DFT (LDA) gives diamond (carbon) a volume of the unit cell of 44.06 Å³, a number of atoms in the cell of 8 and a volume per atom of 5.507 Å³.
DFT (r2SCAN) gives Tl2SnB6O12 [R-3] a volume of the unit cell (hexagonal axes, 63 atoms) of 773.0 Å³.
DFT (r2SCAN) predicts that Ag3B5O9 [P212121] has a volume of the unit cell of 698.4 Å³ and a number of formula units Z of 4.
DFT (PBEsol) gives CsAgF2 [R-3m] a volume of the unit cell (hexagonal axes, Z = 3) of 352.8 Å³.
DFT (PBEsol) predicts that Mn2Fe2PdNi [P2/m] (remark: doubtful: two programs disagree under PBEsol) has a volume of the unit cell (Z = 1) of 67.02 Å³.
GFN1-xTB (tight binding) gives NbTi3O8 [P2/m] a volume of the unit cell (12 atoms) of 114.0 Å³ and a volume per atom of 9.497 Å³.
DFT (PBEsol) gives CoPd2Pt [P2/m] a volume of the unit cell (Z = 1) of 55.27 Å³.
DFT (PBEsol) gives TiGe3 [Cmcm] a volume of the unit cell of 262.6 Å³, a number of atoms in the cell of 16 and a volume per atom of 16.41 Å³.
PET-OMAD-S (machine-learned potential) predicts that BaMgCu2 [C2/m] has a volume of the unit cell (Z = 2) of 193.5 Å³.
r2SCAN+rVV10 gives TaPtTe2 [P2_1/c] a volume of the unit cell of 391.7 Å³ and a number of atoms in the cell of 16.
rev-vdW-DF2 predicts that TiPt2Ni [I4/mmm] has a volume of the unit cell of 112.4 Å³ and a number of atoms in the cell of 8.
r2SCAN+rVV10 gives Pb2SnSTe2 [Imm2] a volume of the unit cell of 368.9 Å³ and a number of formula units Z of 2.
DFT (PBEsol) predicts that 15R-silicon carbide has a volume of the unit cell (hexagonal axes) of 318.0 Å³ and a number of formula units Z of 15.
DFT (LDA) predicts that Ga2O3 [R3m] has a volume of the unit cell (hexagonal axes) of 148.6 Å³ and a number of formula units Z of 3.
r2SCAN+rVV10 predicts that Cs2GeBr6 [Fm-3m] has a volume of the unit cell (Z = 4) of 1201 Å³.
DFT (LDA) gives Ru [Fm-3m] a volume of the unit cell (4 atoms) of 52.51 Å³.